Calculated properties

[r²SCAN+U+rVV10] Na₄MnCl₆F (I4̄m2): electrons per atom (filled shells, Mn 3d) = 5.0, band centre from the valence band top (filled shells, Mn 3d) = -3.76 eV, electrons per atom (filled shells, Cl 3p) = 5.6, band centre from the valence band top (filled shells, Cl 3p) = -1.79 eV, electrons per atom (filled shells, F 2p) = 5.8, band centre from the valence band top (filled shells, F 2p) = -2.47 eV
[r²SCAN+rVV10] C₁₅H₁₈N₂O (P1̄): electrons per atom (filled shells, C 2p) = 2.8, band centre from the valence band top (filled shells, C 2p) = -5.35 eV, electrons per atom (filled shells, H 1s) = 0.7, band centre from the valence band top (filled shells, H 1s) = -5.85 eV, electrons per atom (filled shells, O 2p) = 4.2, band centre from the valence band top (filled shells, O 2p) = -5.05 eV
[r2SCAN] platinum indium gallium germanide (PtIn₃Ga₃Ge₂) (P6̄2m): electrons per atom (filled shells, Ge 4p) = 2.7, band centre from the Fermi level (filled shells, Ge 4p) = -3.42 eV
[r²SCAN+rVV10] GeNb2Te4 (P21/c): electrons per atom (filled shells, Ge 4s) = 1.5, band centre from the valence band top (filled shells, Ge 4s) = -9.10 eV, electrons per atom (filled shells, Ge 4p) = 2.6, electrons per atom (filled shells, Nb 4d) = 4.4, band centre from the valence band top (filled shells, Nb 4d) = -2.65 eV, electrons per atom (filled shells, Te 5s) = 1.8
[r²SCAN+rVV10] Cs2RbAu3Bi2 (R-3m): electrons per atom (filled shells, Bi 6s) = 1.8, band centre from the valence band top (filled shells, Bi 6s) = -10.38 eV, electrons per atom (filled shells, Bi 6p) = 4.1, band centre from the valence band top (filled shells, Bi 6p) = -1.59 eV
[r2SCAN] LaCu₂Zn₂ intermetallic (I4/mmm): electrons per atom (filled shells, La 5d) = 2.6, band centre from the Fermi level (filled shells, La 5d) = -2.26 eV, electrons per atom (filled shells, La 4f) = 0.2, band centre from the Fermi level (filled shells, La 4f) = -1.67 eV, electrons per atom (filled shells, Cu 3d) = 9.7, band centre from the Fermi level (filled shells, Cu 3d) = -3.26 eV
[r2SCAN] lanthanum nickel germanide (La₂NiGe₃) (Pmm2): electrons per atom (filled shells, La 5d) = 2.1, band centre from the Fermi level (filled shells, La 5d) = -2.42 eV, electrons per atom (filled shells, La 4f) = 0.2, band centre from the Fermi level (filled shells, La 4f) = -1.72 eV, electrons per atom (filled shells, Ni 3d) = 8.9, band centre from the Fermi level (filled shells, Ni 3d) = -1.86 eV
[r2SCAN] Pt6AuZn (P4/mmm): electrons per atom (filled shells, Pt 5d) = 9.0, band centre from the Fermi level (filled shells, Pt 5d) = -3.24 eV, electrons per atom (filled shells, Au 5d) = 9.7, band centre from the Fermi level (filled shells, Au 5d) = -4.49 eV, electrons per atom (filled shells, Zn 3d) = 10, band centre from the Fermi level (filled shells, Zn 3d) = -7.21 eV
[r2SCAN] Ca₂Cu₃AgSn₄ intermetallic (P4̄m2): electrons per atom (filled shells, Cu 3d) = 9.8, band centre from the Fermi level (filled shells, Cu 3d) = -3.24 eV, electrons per atom (filled shells, Ag 4d) = 9.8, band centre from the Fermi level (filled shells, Ag 4d) = -5.37 eV, electrons per atom (filled shells, Sn 5s) = 1.6, band centre from the Fermi level (filled shells, Sn 5s) = -7.45 eV
[r2SCAN] LaRhAs (P63/mmc): electrons per atom (filled shells, La 5d) = 2.0, band centre from the Fermi level (filled shells, La 5d) = -2.44 eV, electrons per atom (filled shells, La 4f) = 0.2, band centre from the Fermi level (filled shells, La 4f) = -1.53 eV, electrons per atom (filled shells, Rh 4d) = 8.4, band centre from the Fermi level (filled shells, Rh 4d) = -2.16 eV
[r2SCAN] rubidium sodium magnesium fluoride (Rb₃Na₂MgF₉) (P3̄m1): electrons per atom (filled shells, Rb 4p) = 6.0, band centre from the Fermi level (filled shells, Rb 4p) = -6.73 eV, electrons per atom (filled shells, F 2p) = 5.7, band centre from the Fermi level (filled shells, F 2p) = -1.08 eV
[r2SCAN] FeAu₈ intermetallic (I4/mmm): electrons per atom (filled shells, Fe 3d) = 6.5, band centre from the Fermi level (filled shells, Fe 3d) = -3.08 eV, electrons per atom (filled shells, Au 5d) = 9.8, band centre from the Fermi level (filled shells, Au 5d) = -4.42 eV
[r2SCAN] barium scandium protactinium oxide (Ba₂ScPaO₆) (Fm3̄m): electrons per atom (filled shells, Pa 5f) = 1.6, band centre from the valence band top (filled shells, Pa 5f) = -1.56 eV, electrons per atom (filled shells, O 2p) = 4.9, band centre from the valence band top (filled shells, O 2p) = -1.70 eV
[r2SCAN] Tb3Ag3Ga8 (Immm): electrons per atom (filled shells, Ga 4p) = 2.3, band centre from the Fermi level (filled shells, Ga 4p) = -3.74 eV
[r2SCAN] Pd5Pt2Ag2 (P-1): electrons per atom (filled shells, Pd 4d) = 9.3, band centre from the Fermi level (filled shells, Pd 4d) = -2.33 eV, electrons per atom (filled shells, Pt 5d) = 9.0, band centre from the Fermi level (filled shells, Pt 5d) = -2.87 eV, electrons per atom (filled shells, Ag 4d) = 9.8, band centre from the Fermi level (filled shells, Ag 4d) = -4.21 eV
[r2SCAN] Ca3CuAg2 (Pnma): electrons per atom (filled shells, Cu 3d) = 9.9, band centre from the Fermi level (filled shells, Cu 3d) = -2.91 eV, electrons per atom (filled shells, Ag 4d) = 9.9, band centre from the Fermi level (filled shells, Ag 4d) = -5.17 eV
[r2SCAN] copper palladium selenide (CuPdSe₄) (P2/c): electrons per atom (filled shells, Cu 3d) = 9.6, band centre from the Fermi level (filled shells, Cu 3d) = -2.56 eV, electrons per atom (filled shells, Pd 4d) = 8.9, band centre from the Fermi level (filled shells, Pd 4d) = -2.90 eV, electrons per atom (filled shells, Se 4p) = 4.3, band centre from the Fermi level (filled shells, Se 4p) = -3.41 eV
[r²SCAN+U] Mg30MnVO32 (P4/mmm): electrons per atom (filled shells, Mn 3d) = 5.2, band centre from the valence band top (filled shells, Mn 3d) = -3.64 eV, electrons per atom (filled shells, V 3d) = 3.6, band centre from the valence band top (filled shells, V 3d) = -1.10 eV, electrons per atom (filled shells, O 2p) = 5.5, band centre from the valence band top (filled shells, O 2p) = -4.95 eV
[r²SCAN+U] barium actinium iron oxide (BaAcFeO₄) (I4mm): electrons per atom (filled shells, Ba 5p) = 5.8, band centre from the valence band top (filled shells, Ba 5p) = -10.69 eV, electrons per atom (filled shells, Fe 3d) = 5.7, band centre from the valence band top (filled shells, Fe 3d) = -5.38 eV, electrons per atom (filled shells, Ac 6d) = 1.1, band centre from the valence band top (filled shells, Ac 6d) = -2.43 eV
[r²SCAN+rVV10] C₁₆H₃₄Cu₂N₈O₂PtS₄ (P1̄): electrons per atom (filled shells, N 2p) = 3.4, band centre from the valence band top (filled shells, N 2p) = -4.61 eV, electrons per atom (filled shells, H 1s) = 0.6, band centre from the valence band top (filled shells, H 1s) = -5.89 eV, electrons per atom (filled shells, Cu 3d) = 9.3, band centre from the valence band top (filled shells, Cu 3d) = -2.25 eV
[r2SCAN] RaGe₇P₁₂ (R3̄): electrons per atom (filled shells, Ge 4s) = 1.3, band centre from the valence band top (filled shells, Ge 4s) = -9.35 eV, electrons per atom (filled shells, Ge 4p) = 2.5, band centre from the valence band top (filled shells, Ge 4p) = -4.73 eV, electrons per atom (filled shells, P 3p) = 3.6, band centre from the valence band top (filled shells, P 3p) = -3.44 eV
[r2SCAN] Zr₁₀AuBi₆ intermetallic (P3̄1m): electrons per atom (filled shells, Zr 4d) = 3.2, band centre from the Fermi level (filled shells, Zr 4d) = -1.91 eV, electrons per atom (filled shells, Au 5d) = 9.4, band centre from the Fermi level (filled shells, Au 5d) = -5.49 eV, electrons per atom (filled shells, Bi 6s) = 1.6, band centre from the Fermi level (filled shells, Bi 6s) = -11.92 eV
[r²SCAN+rVV10] Bi2In2Te5 (P-3m1): electrons per atom (filled shells, Bi 6s) = 2.0, band centre from the Fermi level (filled shells, Bi 6s) = -11.43 eV, electrons per atom (filled shells, Bi 6p) = 2.7, electrons per atom (filled shells, In 5s) = 1.3, band centre from the Fermi level (filled shells, In 5s) = -5.27 eV, electrons per atom (filled shells, In 5p) = 1.7
[r2SCAN] Li9Al4Sn5 (P-3m1): electrons per atom (filled shells, Al 3p) = 2.3, band centre from the Fermi level (filled shells, Al 3p) = -3.81 eV, electrons per atom (filled shells, Sn 5s) = 1.4, band centre from the Fermi level (filled shells, Sn 5s) = -7.62 eV, electrons per atom (filled shells, Sn 5p) = 3.3, band centre from the Fermi level (filled shells, Sn 5p) = -2.94 eV